First-principles data

Calculations on a sheet of rhombohedral WSTe (space group R3m) (4L) with PBE+D3(BJ) yield a cleavage energy of 0.87 J/m2.
Calculations on a sheet of 3R-MoSSe (space group R3m) (1 layer) with DFT-LDA yield a cleavage energy of 0.30 J/m2.
With PET-OMat-S+D3(BJ) (machine-learned potential), we obtain for a sheet of monoclinic ordered InGa₀.₅Al₀.₅Se₃ (space group Cm) (1-layer) a cleavage energy of 0.27 J/m2.
With PBE+D3(BJ), we obtain for a sheet of monoclinic AlCl₃ (space group C2/m) (1-layer) a cleavage energy of 0.18 J/m2.
Calculations on a sheet of monoclinic ordered MoS₁.₅Se₀.₅ (space group C2/m) (1-layer) with PET-MAD-S 1.6+D3(BJ) (machine-learned potential) yield a cleavage energy of 0.44 J/m2.
Calculations on a sheet of 4H-SnS₂ (1-layer) with PBE+D3(BJ) yield a cleavage energy of 0.32 J/m2.
Calculations on a sheet of monoclinic LaYC₂I₂ (space group Cm) (2L) with optB88-vdW yield a cleavage energy of 0.26 J/m2.
With DFT-LDA, we obtain for a sheet of rhombohedral graphite (C) (2L) a cleavage energy of 0.14 J/m2.
Calculations on a sheet of rhombohedral CrSiTe₃ (space group R3̄) (1-layer) with PET-OMat-S+D3(BJ) (machine-learned potential) yield a cleavage energy of 0.43 J/m2.
Calculations on a sheet of monoclinic MoReS₂Se₂ (space group Cm) (1-layer) with rev-vdW-DF2 yield a cleavage energy of 0.46 J/m2.
With rev-vdW-DF2, we obtain for a sheet of hexagonal BN (space group P6̄m2) (2L) a cleavage energy of 0.38 J/m2.
With MACE-MPA-0+D3(BJ) (machine-learned potential), we obtain for a sheet of trigonal SnSSe (space group P3̄m1) (1-layer) a cleavage energy of 0.38 J/m2.
Calculations on a sheet of trigonal ordered InSe₀.₅S₀.₅ (space group P3̄m1) (3L) with DFT-LDA yield a cleavage energy of 0.20 J/m2.
Calculations on a sheet of monoclinic WSeS (space group C2/m) (4L) with SevenNet-0+D3(BJ) (machine-learned potential) yield a cleavage energy of 0.52 J/m2.
Calculations on a sheet of SO6I2 (space group C2/c) (2 layers) with PBE+D3(BJ) yield a cleavage energy of 0.25 J/m2.
With PBE+D3(BJ), we obtain for a sheet of monoclinic TaZrS₄ (space group P2/m) (2L) a cleavage energy of 0.54 J/m2.
Calculations on a sheet of monoclinic InS (space group C2/m) (2L) with PET-OMat-S+D3(BJ) (machine-learned potential) yield a cleavage energy of 0.57 J/m2.
With PBE+D3(BJ), we obtain for a sheet of monoclinic SrPbBr₂I₂ (space group C2/m) (2L) a cleavage energy of 0.16 J/m2.
Calculations on a sheet of orthorhombic ordered InOCl₀.₅Br₀.₅ (space group Pmm2) (1-layer) with PBE+D3(BJ) yield a cleavage energy of 0.22 J/m2.
With r²SCAN+D3(BJ)-ATM, we obtain for a sheet of monoclinic ordered ZrSSe₀.₅Te₀.₅ (space group Pm) (1-layer) a cleavage energy of 0.26 J/m2.
With r²SCAN+D4, we obtain for a sheet of hexagonal BiTeI (space group P6₃mc) (1-layer) a cleavage energy of 0.19 J/m2.
With PBE+D3(BJ), we obtain for a sheet of rhombohedral InSbSTe₂ (space group R3m) (1-layer) a cleavage energy of 0.41 J/m2.
With PBE+D3(BJ), we obtain for a sheet of ZnSe (space group P4/nmm) (4 layers) a cleavage energy of 0.40 J/m2.
Calculations on a sheet of Mo3SSe4Te (space group Cm) (1 layer) with PBE+D3(BJ) yield a cleavage energy of 0.55 J/m2.